| Compound | Space group | Theory | Result |
|---|---|---|---|
| beryllium diphosphide | C2/c, No. 15 | HSE06 | cell volume V 752.2 Å³; number of atoms in the cell 48; volume per atom 15.67 Å³ |
| H3 Ni1 Yb1 | Pm-3m, No. 221 | r2SCAN | cell volume (Z = 1) 42.40 Å³ |
| Bi2 Ir1 | P21/c, No. 14 | r2SCAN+rVV10 | volume of the unit cell (Z = 4) 296.3 Å³; volume per atom 24.69 Å³ |
| ordered AgGaSe0.5Te1.5 | C2, No. 5 | r2SCAN | volume of the conventional unit cell 466.8 Å³; number of atoms in the cell 16 |
| B1 scandium(III) nitride | - | PET-OMat (a learned potential that was trained on PBE), at its own relaxed structure and not DFT's | cell volume V (8 atoms) 92.24 Å³ |
| B2 Ba1 O7 Sb2 | R32, No. 155 | r2SCAN | volume of the unit cell (hexagonal axes, 36 atoms) 497.1 Å³ |
| Ca2 Ge1 P2 Pd4 Si1 | Amm2, No. 38 | SevenNet-0 (machine-learned potential) | unit-cell volume 354.8 Å³; number of formula units Z 2 |
| F9 Rb3 W2 | R3m, No. 160 | r2SCAN+U | volume of the unit cell (hexagonal axes) 728.7 Å³; number of formula units Z 3 |
| Cd2 Hg1 S1 Se2 | P3m1, No. 156 | r2SCAN+SOC | volume of the conventional unit cell 166.6 Å³; number of atoms in the cell 6; volume per atom 27.77 Å³ |
| La1 O1 Si1 | R-3m, No. 166 | PBEsol | conventional cell volume (hexagonal axes) 353.6 Å³; number of atoms in the cell 18 |
| Ca12 Eu1 Sr1 | R-3, No. 148 | PBEsol | unit cell volume (hexagonal axes) 1713 Å³; number of atoms in the cell 42; volume per atom 40.78 Å³ |
| Ga2AlP3 | Imm2 | PBE | unit cell volume (12 atoms) 250.6 Å³ |
| Bi1 Ca2 Cs1 O5 | Immm, No. 71 | MACE-MPA-0 (machine-learned potential) | unit-cell volume (18 atoms) 303.2 Å³ |
| I1 In2 P1 | P-6m2, No. 187 | LDA | unit cell volume (8 atoms) 283.6 Å³ |
| InGa6N5As2 | R3m | PBEsol | cell volume V (hexagonal axes) 621.8 Å³; number of formula units Z 3 |
| Bi1 O3 Rb1 | Fd-3m, No. 227 | r2SCAN | unit cell volume 1380 Å³; number of atoms in the cell 80; volume per atom 17.25 Å³ |